Computed values

[revPBE0] Sr6SiGeO2 (Imm2): cell volume V = 522.2 Å³, number of formula units Z = 2
[DFT-PBEsol] HfS2 (C2/m): unit cell volume (Z = 6) = 390.1 Å³, volume per atom = 21.67 Å³
[MEAM (force field)] NiCu (Cmmm): cell volume V (Z = 2) = 45.57 Å³
[DFT-PBEsol] Ba2TiS2Te2 (I4/mmm): volume of the conventional unit cell = 395.7 Å³, number of formula units Z = 2
[DFT-r2SCAN] Sc3Ta5V16 (P-43m): volume of the conventional unit cell = 377.3 Å³, number of atoms in the cell = 24
[EAM (force field)] Ta7Co (Im-3m): conventional cell volume (16 atoms) = 275.7 Å³
[DFT-HSE06] In4N3Sb (Pm): volume of the conventional unit cell = 154.0 Å³, number of atoms in the cell = 8
[B3LYP] Ca2LaTaO6 (R-3): volume of the unit cell (hexagonal axes, Z = 3) = 443.7 Å³, volume per atom = 14.79 Å³
[DFT-r2SCAN] face-centered cubic Pt: conventional cell volume = 61.20 Å³, number of atoms in the cell = 4, volume per atom = 15.30 Å³
[DFT-PBEsol] Ca2LaAuTe4 (P2/m): unit cell volume (Z = 1) = 246.6 Å³
[DFT-r2SCAN] Na5Mn6Sb4As2 (Cmm2): unit cell volume = 825.9 Å³, number of formula units Z = 2
[PET-MAD-S 1.6 (machine-learned potential)] orthorhombic ZnSiN2 (Pna21): cell volume V = 164.5 Å³, number of atoms in the cell = 16, volume per atom = 10.28 Å³
[DFT-r2SCAN] LiTaIrAl (F-43m): unit cell volume = 230.1 Å³, number of formula units Z = 4
[DFT-PBEsol] SrBa3S4 (P4/mmm): volume of the conventional unit cell = 245.5 Å³, number of formula units Z = 1
[Vashishta (force field)] 4H-SiC: conventional cell volume = 82.36 Å³, number of atoms in the cell = 8
[DFT-HSE06] MgTa2Se6 (Imm2): cell volume V (Z = 2) = 449.3 Å³
[PET-OMat-S (machine-learned potential)] Ti5Cd (P2/m): unit-cell volume = 107.3 Å³, number of formula units Z = 1
[DFT-r2SCAN] Ta3WRu (Cmcm): conventional cell volume = 331.6 Å³, number of atoms in the cell = 20
[DFT-r2SCAN] Hf2Co2In (P4/mbm): conventional cell volume = 169.9 Å³, number of atoms in the cell = 10
[MACE-MPA-0 (machine-learned potential)] Cd3MnS3Se (Amm2): unit cell volume (Z = 2) = 417.8 Å³
[DFT-PBE] CuPt-ordered Ga2PAs (R3m): unit cell volume (hexagonal axes) = 267.0 Å³, number of formula units Z = 3
[DFT-r2SCAN] BaAg2MnO6 (P-1): volume of the unit cell (Z = 1) = 146.6 Å³
[r²SCAN+rVV10] LuOBr (P4/nmm): unit cell volume = 116.3 Å³, number of formula units Z = 2
[SevenNet-l3i5 (machine-learned potential)] GaAlNAs (P3m1): unit-cell volume (Z = 1) = 68.31 Å³, volume per atom = 17.08 Å³